| crystal | space group | case | theory | remark | conduction-band effective mass [m0] |
|---|---|---|---|---|---|
| BiCdCl | Cm | - | r2SCAN+rVV10 | - | 0.21 |
| monoclinic lithium gadolinium osmium oxide LiGd$_2$OsO$_6$ | P2$_1$/c, #14 | - | r2SCAN meta-GGA | - | 13.00 |
| orthorhombic rubidium sodium indium oxide Rb$_2$NaInO$_3$ | Cmme, #67 | - | r2SCAN meta-GGA | - | 0.36 |
| BiAsTe3 | Cm | - | HSE06+D3(BJ) | - | 0.14 |
| Zn3NF3 | Pm-3m | - | TASK | - | 0.32 |
| tetragonal Cd$_2$K$_3$Cl$_2$F$_5$ | I4/mmm, #139 | - | r2SCAN meta-GGA | - | 0.51 |
| Ba2ZnB2O6 | R-3m | - | WC | - | 0.46 |
| Al2CuAgO4 | P-6m2 | - | EV93 | - | 0.73 |
| orthorhombic rubidium gallium hydride RbGaH$_3$ | Imm2, #44 | - | r2SCAN meta-GGA | - | 0.77 |
| Cd2AgAlTe4 | I-42m | - | PBEsol+D3(BJ) | - | 0.08 |
| rhombohedral NaMnC$_3$N$_3$ | R-3, #148 | - | r2SCAN meta-GGA | - | 1.70 |
| monoclinic rubidium sodium gold antimonide RbNa$_3$Au$_2$Sb$_2$ | Pm, #6 | - | r2SCAN+rVV10 | - | 0.22 |
| orthorhombic cesium bismuth mercury sulfide CsBiHg$_2$S$_4$ | I222, #23 | - | r2SCAN+rVV10 | - | 0.51 |
| cubic rubidium protactinium uranium sulfide Rb$_4$PaU$_3$S$_{12}$ | Im-3m, #229 | - | r2SCAN+rVV10 | - | 4.70 |
| monoclinic sodium uranium neptunium nitride Na$_2$UNpN$_4$ | P2/m, #10 | - | r2SCAN meta-GGA | - | 2.10 |
| triclinic C$_{17}$H$_{18}$O | P-1, #2 | - | r2SCAN+rVV10 | - | 6.70 |
| monoclinic C$_{24}$H$_{28}$N$_2$O$_4$ | C2/c, #15 | - | SCC-DFTB+LJ (tight binding) | - | 5.21 |
| orthorhombic cesium copper zirconium selenide CsCuZrSe$_3$ | Cmcm, #63 | - | r2SCAN+rVV10 | - | 0.70 |
| BaCuSbSe3 | P21/m | - | r2SCAN+rVV10 | - | 0.32 |
| W3O8 | P2/c | - | r2SCAN+U | - | 8.30 |
| orthorhombic potassium gallium hydride KGaH$_2$ | Cmcm, #63 | - | TM | - | 0.14 |
| triclinic C$_6$H$_7$FO$_3$ | P1, #1 | at 2 GPa | r2SCAN+D3(BJ) | - | 2.09 |
| Bi3SbS6 | P21/m | - | r2SCAN+rVV10 | - | 0.32 |
| monoclinic C$_2$H$_6$N$_4$O | P2$_1$/c, #14 | - | r2SCAN+rVV10 | - | 2.00 |
| InBiS4 | P2/c | - | HSE06 hybrid DFT | - | 0.26 |
| monoclinic CuPS$_4$ | C2/c, #15 | - | r2SCAN+rVV10 | - | 1.60 |
| orthorhombic Ca$_3$SbAs | Cmce, #64 | - | r2SCAN+rVV10 | - | 0.22 |
| orthorhombic potassium gold hafnium telluride K$_2$Au$_2$HfTe$_4$ | C222, #21 | - | DFT (PBEsol) | doubtful | 0.39 |
| monoclinic RbCaN$_3$H$_6$ | C2/c, #15 | - | r2SCAN meta-GGA | - | 0.48 |
| ε-indium monoselenide | - | sheet, 2 layers | r2SCAN+D3(BJ) | - | 0.17 |
| hexagonal barium manganese titanium oxide Ba$_3$MnTi$_2$O$_9$ | P6$_3$mc, #186 | - | r2SCAN+U | - | 14.00 |
| Ca4GeTe5 | I4/mmm | - | r2SCAN+rVV10 | - | 0.15 |